First-principles data

| Formula | Symmetry | Functional | Result |
|---|---|---|---|
| body-centered tetragonal BN | - | r²SCAN | volume of the conventional unit cell (8 atoms) 49.20 Å³; volume per atom 6.150 Å³ |
| In2AgZn | Pm | BEEF-vdW | cell volume (Z = 1) 91.95 Å³ |
| orthorhombic CsCuO (cesium copper oxide) | No. 64 | r2SCAN+U | volume of the conventional unit cell (48 atoms) 1165 Å³ |
| hexagonal Sc2Cu5Al5 intermetallic | No. 187 | r²SCAN | volume of the conventional unit cell (Z = 3) 537.8 Å³ |
| cubic Cs3Bi intermetallic | No. 225 | r2SCAN+rVV10 | unit cell volume (16 atoms) 785.6 Å³ |
| monoclinic Al6As4PSb | No. 8 | SevenNet-0 (machine-learned potential) | unit cell volume 575.1 Å³; number of formula units Z 2 |
| rhombohedral InGaTe2 (indium gallium telluride) | No. 166 | PBE | volume of the unit cell (hexagonal axes) 338.9 Å³; number of formula units Z 3 |
| trigonal Y2ScN3 (yttrium scandium nitride) | No. 164 | r²SCAN | unit cell volume 81.36 Å³; number of atoms in the cell 6; volume per atom 13.56 Å³ |
| cubic AtBa2NaO6 | No. 225 | HSE06 | unit cell volume 613.1 Å³; number of formula units Z 4 |
| TaFe2In | Fm-3m | HSE12s | volume of the unit cell 223.1 Å³; number of atoms in the cell 16 |
| orthorhombic HgCu2Bi intermetallic | No. 59 | PET-OMat-S (machine-learned potential) | unit cell volume 163.4 Å³; number of atoms in the cell 8; volume per atom 20.42 Å³ |
| orthorhombic Y2VO5 (yttrium vanadium oxide) | No. 62 | HSE06 | unit-cell volume (32 atoms) 420.8 Å³ |
| hexagonal Hf2Re3Pt intermetallic | No. 194 | r²SCAN | unit-cell volume (12 atoms) 204.8 Å³ |
| NbSi4C5 | P3m1 | r2SCAN+SOC | cell volume V 111.4 Å³; number of formula units Z 1 |
| trigonal Mg3Sb2 (magnesium antimonide) | No. 164 | PBEsol | cell volume V (Z = 1) 128.8 Å³ |
| triclinic C2I9La5 | No. 2 | r2SCAN+rVV10 | cell volume 1214 Å³; number of formula units Z 2; volume per atom 37.95 Å³ |
| monoclinic MgIrBr6 (magnesium iridium bromide) | No. 5 | r²SCAN | unit cell volume (Z = 2) 458.7 Å³; volume per atom 28.67 Å³ |
| tetragonal PrAu2Al2 intermetallic | No. 129 | PET-OMat-S (machine-learned potential) | conventional cell volume (10 atoms) 207.0 Å³ |
| rhombohedral CSiTaV | No. 160 | PET-OMAD-S (machine-learned potential) | unit cell volume (hexagonal axes) 150.2 Å³; number of formula units Z 3; volume per atom 12.51 Å³ |
| monoclinic Pt2S6SeSn2Te | No. 8 | r2SCAN+D3(BJ) | cell volume 539.9 Å³; number of formula units Z 2; volume per atom 22.49 Å³ |
| trigonal As2SSc3 | No. 164 | r²SCAN | conventional cell volume 117.6 Å³; number of formula units Z 1 |
| CuPt-ordered AsGa2P | No. 160 | PET-OMat-S (machine-learned potential) | unit-cell volume (hexagonal axes, 12 atoms) 267.6 Å³ |
| Sr4Y3Sc5O16 | Pm | r²SCAN | cell volume V 371.8 Å³; number of formula units Z 1 |
| hexagonal CdPb intermetallic | No. 187 | PET-MAD-S 1.6 (machine-learned potential) | cell volume (Z = 1) 54.91 Å³; volume per atom 27.45 Å³ |